According to r2SCAN, Ca(ClO2)2 (space group C2) has a unit cell volume (14 atoms) of 240.1 Å³. At the r2SCAN level, EuClF (space group P-62m) shows a unit-cell volume of 171.0 Å³, a number of formula units Z of 3 and a volume per atom of 19.00 Å³.